First-principles data

monoclinic Er1 K2 Nd1 Te4 in P2/m, monoclinic; r²SCAN+rVV10 shifted to the HSE06 gap (remark: 4f levels left out); calculated onset above band gap 0.79 eV; onset of direct absorption at 10 per μm 2.83 eV; direct absorption at 589 nm 0.16 per μm; efficiency of an ideal solar cell 0.5 μm thick by direct absorption 10.5 %